Calculated properties

We ran r2SCAN+rVV10 on MgCaNa₂Sb₂ [Pmc2₁, orthorhombic] and found that its field gradient Vzz (Ca) is 0.96 ×10²¹ V/m², its field gradient's asymmetry (Ca) is 0.31, its quadrupole coupling size (Ca) is 0.948 MHz, its highest NQR line (Ca) is 0.201 MHz, its field gradient Vzz (Mg) is 0.83 ×10²¹ V/m² and its field gradient's asymmetry (Mg) is 0.97. We ran r2SCAN+rVV10 on BaLaAuSe3 [P21/m] and found that its gap slope with pressure is -22.4 meV/GPa, its calculated gap slope with log volume is 1.00 eV, its calculated least direct gap slope with log volume is 0.84 eV and its hydrostatic bulk modulus is 44.6 GPa.